Q: What does GGA-PBEsol give for AlB₅N₄P₂ (space group Cm)?
A: The volume of the conventional unit cell is 267.9 Å³ and the number of atoms in the cell is 24.